PBE+D3(BJ) gives Cd2HgS2Te [P3m1] a unit cell volume of 169.8 Å³ and a number of formula units Z of 1. DFT (r2SCAN) predicts that orthorhombic YOsB2 [Pnma] has a volume of the conventional unit cell (Z = 4) of 199.2 Å³. DFT (r2SCAN) predicts that LaZn3Ga [I4mm] has a volume of the conventional unit cell of 194.1 Å³, a number of atoms in the cell of 10 and a volume per atom of 19.41 Å³. DFT (PBEsol) gives CsCl-type AuMg a cell volume V (Z = 1) of 34.54 Å³. MACE-MPA-0 (machine-learned potential) gives CrB-type YCo [Cmcm] a cell volume V of 163.5 Å³, a number of formula units Z of 4 and a volume per atom of 20.43 Å³. hybrid DFT (HSE06) predicts that hexagonal Mn3Pt [P6_3/mmc] (remark: doubtful: a missing or small moment may come from starting with too little spin, or none) has a conventional cell volume (8 atoms) of 91.47 Å³. DFT (r2SCAN) predicts that tetragonal FePt2Ni [P4/mmm] has a cell volume (Z = 1) of 54.14 Å³ and a volume per atom of 13.53 Å³. SG4 predicts that hexagonal Sb3S3O [P6_3/m] has a volume of the unit cell (14 atoms) of 323.2 Å³.